First-principles data

Q: What does sX-LDA give for NaCl-type InP?
A: The cell volume (Z = 4) is 162.0 Å³.

Q: What does DFT (PBE) give for Cu2Cr [Fd-3m]?
A: The volume of the unit cell (24 atoms) is 318.5 Å³ and the volume per atom is 13.27 Å³.

Q: What does WC give for ZnHgCdTe3 [Imm2]?
A: The unit-cell volume (12 atoms) is 383.6 Å³.

Task: estimate the r²SCAN+U result for V3CrO8 [C2].
Answer: unit cell volume 243.1 Å³ and number of formula units Z 2

Task: estimate the r²SCAN+D3(BJ)-ATM result for C8H14O6Se2 [P-1].
Answer: cell volume V 277.5 Å³ and number of formula units Z 1

Task: estimate the HSE06 hybrid DFT result for Ru3Ti [I4/mmm].
Answer: unit cell volume (8 atoms) 110.4 Å³

Task: estimate the PET-OMAD-S (machine-learned potential) result for CuPt2 [Pnma].
Answer: volume of the unit cell (12 atoms) 167.6 Å³

Q: What does r2SCAN meta-GGA give for TiSb2 [I4/mcm]?
A: The volume of the conventional unit cell (Z = 4) is 260.2 Å³ and the volume per atom is 21.68 Å³.

Task: estimate the HSE06 hybrid DFT result for Co2Ni3BaO10 [C2/m].
Answer: conventional cell volume 417.3 Å³ and number of atoms in the cell 32

Task: estimate the r2SCAN meta-GGA result for AlNi2Y6 [Immm].
Answer: volume of the unit cell (Z = 4) 904.0 Å³

Task: estimate the r²SCAN+rVV10 result for GeOsS [P212121].
Answer: volume of the conventional unit cell 191.5 Å³ and number of formula units Z 4

Q: What does MACE-MPA-0 (machine-learned potential) give for Ag3Cu2 [C2/m]?
A: The cell volume (Z = 2) is 157.3 Å³.

Q: What does rVV10 give for Pt3Tm [Pm-3m]?
A: The volume of the unit cell is 70.72 Å³ and the number of formula units Z is 1.

Task: estimate the r2SCAN meta-GGA result for Ag8TeSe6 [Pmn21].
Answer: cell volume 698.7 Å³ and number of atoms in the cell 30

Q: What does PET-OMAD-S (machine-learned potential) give for Ta3Li2NaO6 [Cm]?
A: The conventional cell volume (Z = 2) is 241.9 Å³ and the volume per atom is 10.08 Å³.

Q: What does MACE-MPA-0 (machine-learned potential) give for θ-CuAl2?
A: The unit cell volume is 179.0 Å³ and the number of atoms in the cell is 12.